Calculations on Pt5Pd2Zn (space group I4/mmm) with PET-OMAD-S (machine-learned potential) yield a volume of the unit cell of 233.8 Å³ and a number of atoms in the cell of 16. Calculations on BaSrPtAg (space group Amm2) with DFT (r2SCAN) yield a volume of the conventional unit cell (Z = 2) of 243.6 Å³.